[DFT (PBEsol)] V2C (P-3m1): unit cell volume (3 atoms) = 32.00 Å³
[r2SCANh] Heusler Ni2VSn (Fm-3m, cubic): unit-cell volume (Z = 4) = 218.2 Å³
[DFT (r2SCAN)] LaSc5Zn4 (P4/mmm, tetragonal): unit cell volume = 209.1 Å³, number of atoms in the cell = 10
[r2SCAN+rVV10] Ca3SnBr8 (R-3m, rhombohedral): unit-cell volume (hexagonal axes) = 1176 Å³, number of atoms in the cell = 36
[DFT (r2SCAN)] Y2ScNi9 (R-3m, rhombohedral): conventional cell volume (hexagonal axes, Z = 3) = 496.0 Å³
[r2SCAN+D3(BJ)] TiPt2S2Se4 (Cm, monoclinic): cell volume V = 374.1 Å³, number of formula units Z = 2, volume per atom = 20.78 Å³
[SevenNet-0 (machine-learned potential)] fluorite IrO2 (Fm-3m): unit cell volume = 120.5 Å³, number of formula units Z = 4
[SevenNet-0 (machine-learned potential)] LaPd2P2 (Fmmm): unit cell volume (20 atoms) = 357.2 Å³, volume per atom = 17.86 Å³
[DFT (PBEsol)] NbCo2Al (P4/mmm, tetragonal): volume of the unit cell (Z = 1) = 49.70 Å³
[GFN1-xTB (tight binding)] Ti4O5 (I4/m, tetragonal): conventional cell volume = 179.6 Å³, number of atoms in the cell = 18
[r2SCAN+rVV10] Pb9C36ClF17 (P1): unit-cell volume = 827.8 Å³, number of atoms in the cell = 63, volume per atom = 13.14 Å³
[hybrid DFT (HSE06)] Cu2ZnHfTe4 (P-42m, tetragonal): unit-cell volume = 232.2 Å³, number of formula units Z = 1, volume per atom = 29.03 Å³
[r2SCAN+U] BaFeO2 (P4/mmm): cell volume = 63.08 Å³, number of formula units Z = 1, volume per atom = 15.77 Å³
[r2SCAN+rVV10] Li2MnSe2 (Fdd2, orthorhombic): unit cell volume = 833.6 Å³, number of atoms in the cell = 40, volume per atom = 20.84 Å³
[DFT (r2SCAN)] Ta2NbW (P4/mmm, tetragonal): cell volume V (Z = 1) = 69.60 Å³, volume per atom = 17.40 Å³
[vdW-DF-cx] GeSb2Se2Te2 (R3m, rhombohedral): volume of the conventional unit cell (hexagonal axes) = 608.6 Å³, number of atoms in the cell = 21, volume per atom = 28.98 Å³
[DFT (r2SCAN)] RaSc2F8 (C2): unit-cell volume = 340.6 Å³, number of atoms in the cell = 22
[r2SCAN+SOC] RbAg5 (P6/mmm, hexagonal): unit cell volume (6 atoms) = 134.8 Å³
[hybrid DFT (HSE06)] LuAgO (P4/nmm): volume of the conventional unit cell (6 atoms) = 107.2 Å³
[hybrid DFT (HSE06)] Ti2V3Ir (R-3m): unit cell volume (hexagonal axes, 18 atoms) = 263.7 Å³
[r2SCAN+rVV10] PtRh2Se5 (C2/c, monoclinic): volume of the unit cell = 608.6 Å³, number of atoms in the cell = 32
[SevenNet-0 (machine-learned potential)] RhNiCu (I4mm, tetragonal): conventional cell volume (Z = 2) = 74.60 Å³
[DFT (r2SCAN)] TlCo3O6 (C2/m): cell volume V = 226.6 Å³, number of formula units Z = 2
[DFT (PBEsol)] FeCoB2 (Pmc21, orthorhombic): volume of the unit cell (Z = 2) = 60.98 Å³, volume per atom = 7.623 Å³
[WC] Cs2Rb2AuI3 (Cmmm, orthorhombic): volume of the conventional unit cell = 763.3 Å³, number of formula units Z = 2
[MACE-MPA-0 (machine-learned potential)] HfSe2 (P21/c): unit cell volume (Z = 4) = 275.5 Å³, volume per atom = 22.96 Å³
[DFT (PBEsol)] LiAg2TaSe4 (Ima2, orthorhombic): volume of the unit cell (Z = 4) = 784.4 Å³
[DFT (PBEsol)] NbWMo2 (Fm-3m, cubic): cell volume (16 atoms) = 253.9 Å³
[MACE-MPA-0 (machine-learned potential)] TlAl (R-3m, rhombohedral): unit cell volume (hexagonal axes, Z = 3) = 147.3 Å³
[SCAN+rVV10] TiTaWPt (F-43m): cell volume V = 251.3 Å³, number of formula units Z = 4
[DFT (r2SCAN)] HfIr12In3B2 (P-4m2, tetragonal): cell volume V (18 atoms) = 262.3 Å³
[vdW-DF2] BeAlSiO4(OH) (P21/c, monoclinic): volume of the conventional unit cell = 329.8 Å³, number of formula units Z = 4